{"formula": "Ru3Co", "sg": "Imm2", "xc": "HSE03", "remark": "another spin order may be lower", "magnetic moment [μB/formula unit]": 1.42}
{"formula": "CuScTe2", "sg": "P3m1", "xc": "DFT (r2SCAN)", "net moment [μB per formula unit]": 0.00}
{"formula": "Fe2Ga2VO8", "sg": "No. 11", "xc": "r²SCAN+U", "net moment [μB per formula unit]": 0.00}
{"formula": "K2Cd3Pb", "sg": "No. 194", "xc": "DFT (r2SCAN)", "net moment per formula unit [μB]": 0.00}
{"formula": "Mg2CoB2", "sg": "Pbam", "xc": "DFT (r2SCAN)", "total magnetic moment per formula unit [μB]": 0.00}
{"formula": "RbAg2NbS4", "sg": "No. 121", "xc": "hybrid DFT (HSE06)", "total spin moment [μB/formula unit]": 0.00}
{"formula": "Gd2CoMnO6", "sg": "P21/c", "xc": "DFT (PBE)", "total magnetic moment per formula unit [μB]": 0.00}
{"formula": "LaAlTiSnO6", "sg": "No. 146", "xc": "r²SCANh", "magnetic moment [μB/formula unit]": 0.00}